{"compound": "MoGaOI4", "space_group": "C2", "method": "HSE06", "maximum local spin moment [μB]": 0.681}
{"compound": "FeAl3Si2", "space_group": "Pbcn", "method": "r²SCAN", "enthalpy of formation [eV/atom]": -0.1}
{"compound": "Ni4SiB", "space_group": "Pnma", "method": "r²SCAN", "optical reflectivity R at 450 nm [%]": 46, "optical reflectivity R at 550 nm [%]": 50, "optical reflectivity R at 633 nm [%]": 51, "optical reflectivity R at 650 nm [%]": 51}
{"compound": "Pd3S", "space_group": "Cmcm", "system": "dilute-limit Rh incorporation", "method": "r²SCAN", "remark": "it replaces Pd; with a chemical potential of -0.06 eV for the replaced atom", "solution energy E_sol (elemental solute reference) [eV]": 0.26}